DFT results

SrGe3 (I4/mmm)
functional: r²SCAN
absorption of a small sphere in water (400 to 700 nm): 14 μm²/μm³
absorption of a small sphere in water (700 to 1350 nm): 3.3 μm²/μm³

CdWF6 (C2/m)
functional: HSE06
sizes of the largest moments within atomic spheres (W): 0.91 μB

Ni6GeAs (P4/mmm)
functional: r²SCAN
electrons per atom (filled shells, Ni 3d): 8.9
band centre from the Fermi level (filled shells, Ni 3d): -2.19 eV
electrons per atom (filled shells, Ge 4s): 1.5
band centre from the Fermi level (filled shells, Ge 4s): -10.15 eV
electrons per atom (filled shells, Ge 4p): 3.0
band centre from the Fermi level (filled shells, Ge 4p): -5.19 eV

ordered Mg0.8Cd0.2S (P3m1, trigonal), at a temperature of 300 K
functional: r²SCAN
median free path (heat carriers): 40 nm
median speed (heat carriers): 2.5 km/s
median lifetime (heat carriers): 15 ps

AlCa2SbO6 (P2_1/c, monoclinic), 121Sb Mössbauer spectrum
functional: r²SCAN
isomer shift against InSb (Sb): 8.79 mm/s
quadrupole coupling (Sb): 0.44 mm/s
field gradient Vzz (Sb): 1.01 ×10²¹ V/m²
field gradient's asymmetry (Sb): 0.99

monoclinic silicon diphosphate (P2_1/c, monoclinic)
functional: r²SCAN
nearest neighbours (P–O): 1.50 Å
nearest neighbours (Si–O): 1.74 Å

SrV2O(PO4)2 (Pnma), (001) surface, ending in O over O and VO2P
functional: r2SCAN+U
outer atoms move out from slab middle (O): 0.11 Å

CsRbCaH4 (I4mm)
functional: r2SCAN shifted to the HSE06 gap
onset of direct absorption at 1 per μm: 4.20 eV
theoretical onset above band gap: 0.00 eV
onset of direct absorption at 10 per μm: 4.54 eV
direct absorption at 589 nm: 0.00 per μm
efficiency of an ideal solar cell 0.5 μm thick by direct absorption: 0.0 %